Formula & Symmetry & Case & Method & Result \\
\hline
Cd$_3$ZnTe$_2$Se$_2$ & Cmm2 & under uniaxial strain of -0.75% in the [010] direction & Stillinger-Weber (force field) & energy difference ΔE with respect to the unstrained lattice 0.355 meV per atom; applied uniaxial stress (σ > 0 for tension) -0.515 GPa \\
β-Li$_3$Sb & - & under uniaxial strain of -1.6% in the [110] direction & DFT-PBE & m$_h$* (harmonic average over directions) 0.280 mₑ \\
GeSSe & P3m1 & isolated sheet, 1 ML & r2SCAN+D3(BJ) & energy of cleavage 0.32 J/m² \\
HgPSe2S & P-1 & - & rev-vdW-DF2 & energy per unit area required to peel a layer from the bulk 16.3 meV/Å^2 \\
rock-salt ScSb & Fm-3m & - & DFT-r2SCAN & Drude plasma frequency calculated with r2SCAN 2.63 eV; electrical resistivity of a square nanowire 8 nm wide at 300 K (r2SCAN) 62.7 μΩ-cm; r2SCAN electron-phonon resistivity at 77 K in the Ziman approximation 2.23 μΩ-cm; r2SCAN phonon-limited TCR at 300 K 0.37 % per K; τ$_{Drude}$ (300 K, r2SCAN) 42.0 fs; resistivity anisotropy ρ$_{max}$/ρ$_{min}$ (r2SCAN) 1 \\
BaC$_4$O$_4$ & C2/m & - & DFT-r2SCAN & total magnetic moment per atom 0.00 μ_B/atom \\
CoFe$_2$O$_4$ & R3m & - & r2SCAN+U & volume per atom 10.7 Å^3/atom \\
4H-GaSe & - & isolated sheet, 1 ML & MACE-MPA-0+D3(BJ) (machine-learned potential) & energy of cleavage 0.32 J/m² \\